Simulation summary

We ran DFT (r2SCAN) on MnInAl2 in I4/mmm (remark: other calculations of this phase find no net moment) and found that its magnetic moment per formula unit is 3.18 μB.
When Ca₆N₃ClF₂ in P-3m1, no. 164 is calculated with DFT (r2SCAN), the total spin moment per formula unit is 0.00 μB.
We ran DFT (r2SCAN) on Cd₃K₂Cs₂O₅ in P-1, no. 2 and found that its net moment is 0.00 μB per formula unit.
When PbMn₃SO₈ in Fdd2, no. 43 is calculated with PBE+U, the net moment per formula unit is 0.00 μB.
We ran DFT (r2SCAN) on AlGeTaO₆ in P4₂nm, no. 102 and found that its net magnetic moment is 0.00 μB/formula unit.
When SnZrRb₂S₄ in C2/c, no. 15 is calculated with r2SCAN+rVV10, the total magnetic moment is 0.00 μB per formula unit.
We ran DFT (r2SCAN) on Mg₅Se₃S₂ in R-3m, no. 166 and found that its total spin moment is 0.00 μB per formula unit.
When TiCu₂Te₃ in C2/m, no. 12 is calculated with r2SCAN+rVV10, the net moment is 0.00 μB/formula unit.